First-principles data

[DFT (PBEsol)] KNaAl2Po3Te (C2): formation energy = -0.54 eV per atom
[MACE-MPA-0 (machine-learned potential)] RhIr8 (I4/mmm): formation energy = -0.01 eV per atom
[DFT (r2SCAN)] TaWN2 (Pmc21): formation energy = -0.55 eV per atom
[RPA@r2SCAN] NiSiGe (P4/nmm), superlattice period 1 + 1: formation energy = -0.14 eV per atom
[DFT (r2SCAN)] SrAgAl (Imm2): formation energy = -0.29 eV per atom
[r2SCAN+rVV10] CsRbAgBi (P21/m): formation energy = -0.41 eV per atom
[DFT (r2SCAN)] SrRhAuGa2 (P4/nmm): formation energy = -0.71 eV per atom
[DFT (r2SCAN)] Ga2Al5 (C2/c): formation energy = 0.09 eV per atom
[r2SCAN+rVV10] AgCoTe4 (C2/m): formation energy = -0.08 eV per atom
[DFT (r2SCAN)] La7Ir5 (C2/m): formation energy = -0.74 eV per atom
[DFT (r2SCAN)] Y2WN4 (Pc): formation energy = -1.37 eV per atom
[r2SCAN+rVV10] MgSn3Si2Te8 (R-3m): formation energy = -0.17 eV per atom
[r2SCAN+rVV10] SnBi3 (R-3m): formation energy = 0.06 eV per atom
[DFT (r2SCAN)] Mo3NiPtN (P213): formation energy = -0.39 eV per atom
[DFT (r2SCAN)] MgPt2O6 (P-31m): formation energy = -1.01 eV per atom
[DFT (r2SCAN)] Th2SbN (P4/nmm): formation energy = -1.35 eV per atom
[r2SCAN+rVV10] C18H17N3O2 (P-1): formation energy = -0.02 eV per atom
[DFT (r2SCAN)] Fr2ZnF6 (Fm-3m): formation energy = -2.23 eV per atom
[DFT (r2SCAN)] Rb2LiTaO4 (C2221): formation energy = -2.48 eV per atom
[DFT (r2SCAN)] perovskite magnesium metagermanate (Pnma): formation energy = -2.30 eV per atom; vs expt.: MgGeO3 (phase not stated): formation enthalpy = -2.5046 eV/atom (298 K)
[DFT (LDA)] Lu3PdNi2 (P4/mmm) (remark: doubtful: it includes the strain energy of another functional's geometry): formation energy = -0.59 eV per atom
[DFT (r2SCAN)] Sc4NiRh2Zn (R-3m): formation energy = -0.73 eV per atom
[DFT (r2SCAN)] LaYFe2Si4 (Pm): formation energy = -0.59 eV per atom
[r2SCAN+rVV10] Nb3Se4S2 (P3m1): formation energy = -1.06 eV per atom